Calculated properties

When Th2CoBr2 (C2/m, no. 12) is calculated with r2SCAN+rVV10, the distance to the convex hull is 0.0 meV per atom, the cohesive energy per atom is 5.26 eV/atom, the DOS at EF is 0.48 per eV per atom, the unrenormalized Sommerfeld coefficient γ0 is 5.70 mJ/(mol K²), the mass per unit volume is 7.95 g/cm³ and the SOC-corrected formation energy is -1.127 eV/atom.